{"compound": "CoPtZnO₄", "space_group": "Imma, No. 74", "method": "optB88-vdW", "remark": "another spin order may be lower", "total spin moment per formula unit [μB]": 2.75}
{"compound": "ScNiAlSi", "space_group": "Cmc2₁, No. 36", "method": "PBE", "total magnetization per formula unit [Bohr magnetons]": 0.00}
{"compound": "Hf2TiB6", "space_group": "P6/mmm", "method": "r²SCAN", "total magnetic moment [μB per formula unit]": 0.00}
{"compound": "NaBaP", "space_group": "P6̄2m, No. 189", "method": "r2SCAN+rVV10", "magnetic moment [μB/formula unit]": 0.00}
{"compound": "Mg7Fe3O10", "space_group": "P-1", "method": "r2SCAN+U", "net magnetic moment [μB/formula unit]": 0.00}
{"compound": "1T-vanadium ditelluride", "method": "HSE06+D3(BJ)", "remark": "other calculations of this phase find no net moment", "magnetic moment [μB/formula unit]": 1.45}
{"compound": "CrMoF₆", "space_group": "P2₁/c, No. 14", "method": "r2SCAN+U", "total spin moment per formula unit [μB]": 0.00}
{"compound": "Sr₆CaAl₄O₁₂Te", "space_group": "P4/mmm, No. 123", "method": "r²SCAN", "magnetic moment [μB/formula unit]": 0.00}
{"compound": "MgCoO₂", "space_group": "Pmn2₁, No. 31", "method": "HSE06", "remark": "not the ground state", "magnetic moment [μB/formula unit]": 3.0}
{"compound": "GdAg₂", "space_group": "I4/mmm, No. 139", "method": "rev-vdW-DF2", "remark": "in its own antiferromagnetic order", "total magnetic moment per formula unit [μB]": 0.00}
{"compound": "Gd₃WO₆Cl₃", "space_group": "P6₃/m, No. 176", "method": "r²SCAN", "M_tot [μB per formula unit]": 21.00}
{"compound": "CeGa₂", "space_group": "P6/mmm, No. 191", "method": "r²SCAN", "total spin moment [μB/formula unit]": 1.05}
{"compound": "Al2Ge2O7", "space_group": "P2/m", "method": "r²SCAN", "total magnetic moment per formula unit [μB]": 0.00}
{"compound": "K2BaSnSeS3", "space_group": "Cc", "method": "r²SCAN", "magnetic moment [μB per formula unit]": 0.00}
{"compound": "Mg2GeSiN4", "space_group": "Pmn21", "method": "r2SCANh", "net moment [μB/formula unit]": 0.00}
{"compound": "VMoS₂Se₂", "space_group": "Cm, No. 8", "method": "HSE06+D3(BJ)", "remark": "another spin order may be lower", "net magnetic moment [μB/formula unit]": 1.00}
{"compound": "MgFeB₄", "space_group": "P6/mmm, No. 191", "method": "PBEsol", "remark": "another spin order may be lower", "magnetic moment [μB/formula unit]": 2.11}
{"compound": "HoScO₂Cl₂", "space_group": "Pmmn, No. 59", "method": "r2SCAN+rVV10", "remark": "4f moments left out", "net moment [μB/formula unit]": 0.00}
{"compound": "Cu2FeF6", "space_group": "Cmcm", "method": "r2SCAN+U", "remark": "the magnetic order is undecided", "magnetic moment [μB/formula unit]": 0.00}
{"compound": "Mn₂SnTiO₆", "space_group": "R3, No. 146", "method": "LDA", "total spin moment per formula unit [μB]": 0.00}
{"compound": "BeS (beryllium sulfide)", "space_group": "P6₃mc, No. 186", "method": "r²SCAN", "magnetic moment [μB per formula unit]": 0.00}
{"compound": "TiNi₆Pt₄ZnAl₈", "space_group": "I4̄, No. 82", "method": "PBEsol", "magnetic moment [μB per formula unit]": 0.00}
{"compound": "La4Ag2S", "space_group": "C2/m", "method": "r²SCAN", "magnetic moment per formula unit [μB]": 0.35}
{"compound": "Sc(OH)₃ (scandium hydroxide)", "space_group": "R3̄, No. 148", "method": "HSE06", "M_tot [μB per formula unit]": 0.00}
{"compound": "SrSCl", "space_group": "Cmce", "method": "r2SCAN+rVV10", "total magnetic moment per formula unit [μB]": 0.00}
{"compound": "CsNpAgS₃", "space_group": "Cmcm, No. 63", "method": "r²SCAN", "net moment [μB/formula unit]": 3.0}
{"compound": "MnRu₅Ga₄", "space_group": "P4/mmm, No. 123", "method": "PBEsol", "remark": "other calculations of this phase find no net moment", "total spin moment [μB per formula unit]": 2.19}
{"compound": "CsB₆", "space_group": "Pm3̄m, No. 221", "method": "PBE", "total magnetic moment per formula unit [μB]": 0.00}
{"compound": "Cs2LiGdBr6", "space_group": "Fm-3m", "method": "r2SCAN+rVV10", "net moment per formula unit [μB]": 7.0}
{"compound": "Ta₃Al", "space_group": "Cmcm, No. 63", "method": "revTPSS", "magnetic moment [μB per formula unit]": 0.00}
{"compound": "Cu₅Co₃PtNi", "space_group": "P4mm, No. 99", "method": "LDA", "remark": "another spin order may be lower", "total magnetic moment [μB/formula unit]": 5.23}
{"compound": "FePb₂", "space_group": "Fmmm, No. 69", "method": "HSE06", "total magnetic moment [μB per formula unit]": 0.00}